Crystal	Symmetry	Method	Volume of the conventional unit cell (4 atoms) [Å³]
orthorhombic TiTa	#65	revPBE	71.87